First-principles data

r2SCAN+rVV10 predicts that Fr$_2$NaAcCl$_6$ in #225 has a unit cell volume of 1368 Å³, a number of formula units Z of 4 and a volume per atom of 34.19 Å³. DFT (PBE) gives CuCo2InO4 in C2/m a unit cell volume of 179.7 Å³ and a number of formula units Z of 2. DFT (r2SCAN) predicts that In$_7$Te$_{10}$ in #155 has a unit cell volume (hexagonal axes) of 3878 Å³ and a number of formula units Z of 6. r2SCAN+D3(BJ) gives TiVRuSn in #216 a unit cell volume of 250.4 Å³ and a number of formula units Z of 4. DFT (PBEsol) gives D022 NbNi$_3$ a unit cell volume (Z = 2) of 95.14 Å³. BEEF-vdW predicts that NiLi in #221 has a unit cell volume (Z = 1) of 22.91 Å³ and a volume per atom of 11.45 Å³. DFT (r2SCAN) gives BeGeP$_2$ in #43 a unit cell volume of 558.9 Å³, a number of atoms in the cell of 32 and a volume per atom of 17.47 Å³. SevenNet-0 (machine-learned potential) gives Rb$_3$O$_4$F in #139 a unit cell volume (16 atoms) of 348.2 Å³. CHGNet 0.3.0 (machine-learned potential) predicts that CuGaW$_2$O$_8$ in #3 has a unit cell volume of 135.5 Å³ and a number of formula units Z of 1. MACE-MPA-0 (machine-learned potential) predicts that Cd5S4Se in R3m has a unit cell volume (hexagonal axes) of 811.6 Å³ and a number of atoms in the cell of 30. DFT (PBEsol) gives Hf2Pd in I4/mmm a unit cell volume (Z = 2) of 112.9 Å³. DFT (PBEsol) predicts that Ti$_8$Ta$_4$Co$_3$Ni in #139 has a unit cell volume of 474.6 Å³ and a number of formula units Z of 2. DFT (PBEsol) gives Ga$_2$AlBSb$_4$ in #111 a unit cell volume (8 atoms) of 206.5 Å³. PET-OMat-S (machine-learned potential) gives Si$_7$Ge$_4$Sn$_3$ in #8 a unit cell volume of 679.9 Å³, a number of formula units Z of 2 and a volume per atom of 24.28 Å³. DFT (r2SCAN) gives SrZnPF in #129 a unit cell volume of 145.0 Å³ and a number of formula units Z of 2. r2SCAN+rVV10 predicts that beta-MnS in #216 has a unit cell volume of 167.7 Å³ and a number of formula units Z of 4. DFT (PBEsol) gives GaAl3InSb5 in Cm a unit cell volume of 603.1 Å³, a number of atoms in the cell of 20 and a volume per atom of 30.16 Å³. vdW-DF-C09 predicts that HgZn4Te5 in R3m has a unit cell volume (hexagonal axes, 30 atoms) of 873.9 Å³. DFT (r2SCAN) gives CaHfSb$_2$ in #160 a unit cell volume (hexagonal axes) of 340.9 Å³ and a number of formula units Z of 3. OFR2 predicts that AgInSe$_2$ in #156 has a unit cell volume (4 atoms) of 110.7 Å³ and a volume per atom of 27.68 Å³. DFT (r2SCAN) gives rutile HfO$_2$ in #136 a unit cell volume (Z = 2) of 74.30 Å³ and a volume per atom of 12.38 Å³. DFT (PBEsol) predicts that LiZrNiIn in P4/nmm has a unit cell volume (8 atoms) of 132.0 Å³. r2SCAN+rVV10 predicts that Lu$_2$ZrS$_5$ in #12 has a unit cell volume of 383.8 Å³, a number of formula units Z of 2 and a volume per atom of 23.99 Å³. DFT (PBEsol) predicts that ZnAlSbTe in #160 has a unit cell volume (hexagonal axes) of 342.0 Å³, a number of formula units Z of 3 and a volume per atom of 28.50 Å³. r2SCAN+rVV10 gives Cs$_2$Ce$_2$TiS$_6$ in #12 a unit cell volume (Z = 2) of 670.3 Å³. DFT (r2SCAN) gives Ca2Ag4In3 in P-3m1 a unit cell volume of 198.5 Å³, a number of atoms in the cell of 9 and a volume per atom of 22.06 Å³. DFT (r2SCAN) predicts that AlReO$_4$ in #13 has a unit cell volume of 114.2 Å³ and a number of formula units Z of 2. SevenNet-0 (machine-learned potential) predicts that MgLa$_2$O$_4$ in #139 has a unit cell volume of 193.8 Å³ and a number of atoms in the cell of 14. DFT (LDA) gives KNaCl$_2$ in #164 a unit cell volume of 95.84 Å³ and a number of formula units Z of 1. DFT (PBE) gives fcc Ti a unit cell volume (4 atoms) of 69.47 Å³. DFT (PBEsol) predicts that PbCd$_2$SnS$_4$ in #47 has a unit cell volume (8 atoms) of 177.1 Å³. DFT (PBEsol) predicts that InAlSn$_2$ in #123 has a unit cell volume of 96.06 Å³, a number of formula units Z of 1 and a volume per atom of 24.01 Å³.